1. CuNiS2 (Cmc21): r2SCAN meta-GGA bulk modulus 88 GPa
2. ZrFe4Au (F-43m), -0.5% biaxial strain in the (001) plane: r2SCAN meta-GGA D_calc 10.06 g/cm3, mean nearest-neighbour distance 2.585 Å, smallest first-neighbour distance of gold 2.881 Å, maximum distance from Au to its first-shell neighbors 3.015 Å, strain perpendicular to the (001) plane 0.476 %
3. Ni2FeAsO6 (R3), at 300 K: r2SCAN+U a-axis lattice thermal conductivity of a single 100 nm grain 8.5 W m⁻¹ K⁻¹, intragrain lattice thermal conductivity along b for a grain size of 100 nm 8.5 W m⁻¹ K⁻¹, intragrain lattice thermal conductivity along c for a grain size of 100 nm 7.8 W m⁻¹ K⁻¹
4. Ag2ZnVTe4 (I-4): r2SCAN meta-GGA D_calc 5.791 g/cm3, mean nearest-neighbour distance 2.642 Å, unit-cell parameter a 6.320 Å, unit-cell parameter c 12.10 Å, ⟨d⟩ from the V site to its 4 NNs 2.583 Å